Simulation summary

Formula, Space group, Case, Theory, Calculated E_g^dir [eV], ΔE vs. the undeformed cell [meV per atom], "σ (uniaxial, tension positive) [GPa]"
magnesium titanium oxide (Mg6TiO8), Fm-3m, -1.5% [001] uniaxial strain, HSE06, 5.580, 1.534, -3.355